compound	symmetry	case	method	remark	result
RbNb<sub>4</sub>Cl<sub>11</sub>	Pmma	-	r²SCAN	-	mean Bader basin volume (Rb) 30.0 Å³; mean Bader basin volume (Nb) 13.4 Å³; mean Bader basin volume (Cl) 27.0 Å³
LaNb<sub>2</sub>Ir<sub>2</sub>	I4/mmm	-	r²SCAN	-	states at the Fermi level per eV per atom of its element (La 5d) 0.68; states at the Fermi level per eV per atom of its element (La 4f) 0.088; states at the Fermi level per eV per atom of its element (Nb 4d) 0.60; states at the Fermi level per eV per atom of its element (Ir 5d) 0.20
Fe0.5Rh0.5Ga3	P42/mnm	random alloy	r²SCAN	-	mixing energy -13.5 meV/atom; interaction parameter -0.216 eV per shared site; net spin moment 0.12 μB/atom; density 7.24 g/cm³; volume above Vegard's law 0.9 %
Ho<sub>3</sub>Ag<sub>4</sub>Sn<sub>4</sub>	Immm	-	r²SCAN	-	states at the Fermi level 0.21 per eV per atom
AcBiCr2O6	R3	-	r2SCAN+U	-	volume 12.2 Å³ per atom
AgCuZnGeTe<sub>4</sub>	I-4	hole carriers	HSE06 + spin-orbit coupling	-	Seebeck coefficient at 900 K (doping 1e+18 per cm³) -48 μV/K; Seebeck coefficient at 900 K (doping 1e+19 per cm³) 36 μV/K; Seebeck coefficient at 900 K (doping 1e+20 per cm³) 187 μV/K; Seebeck coefficient at 900 K (doping 1e+21 per cm³) 85 μV/K
Hf<sub>2</sub>N<sub>2</sub>Se	P6<sub>3</sub>/mmc	substitutional As on the Se site (As<sub>Se</sub>), under the most favorable growth conditions for the defect	r2SCAN with HSE06 band edges	-	formation energy with Fermi level at valence band top (charge +1) 0.60 eV; formation energy with Fermi level at valence band top (charge 0) 0.62 eV; formation energy with Fermi level at valence band top (charge -1) 1.06 eV
Na<sub>2</sub>SrAsF	P4/mmm	-	r2SCANh	-	theoretical smallest direct gap 1.613 eV
La<sub>3</sub>CoIn<sub>3</sub>Sn<sub>2</sub>	P-62m	-	r²SCAN	-	log moment slope with log volume 1.26; hydrostatic bulk modulus 61.5 GPa
alpha-BeO	-	substitutional B on the Be site paired with an O monovacancy (B<sub>Be</sub>–V<sub>O</sub>)	HSE06	B_Be–v_O(-5) can rearrange into a lower defect; B_Be–v_O(-5) is lower with its parts further apart; some electrons of B_Be–v_O(-5) may be the host's own; B_Be–v_O(-5) may not be converged; B_Be–v_O can rearrange into a lower defect	net spin moment (charge -5) 0 μB
VWMoMn	F-43m	-	r²SCAN	-	magnetisation 0.11 T; spin polarisation at Fermi level 23 %
YAg<sub>3</sub>Zn	P2<sub>1</sub>/m	-	r²SCAN	-	reflectance (450 nm) 67 %; reflectance (550 nm) 73 %; reflectance (633 nm) 75 %; reflectance (650 nm) 75 %